Formula; Symmetry; Functional; Remark; Result
CoScF5; C2/c, #15; r²SCAN+U; -; cell volume V (Z = 4) 378.8 Å³
AgHF2; R-3m, #166; r²SCAN+D4; -; unit cell volume (hexagonal axes, 12 atoms) 164.6 Å³
GeTe; Pmn21; LDA; doubtful; "volume of the conventional unit cell 102.3 Å³; number of formula units Z 2"
TaW; Cmm2, #35; MACE-MPA-0 (machine-learned potential); -; unit cell volume (Z = 6) 205.0 Å³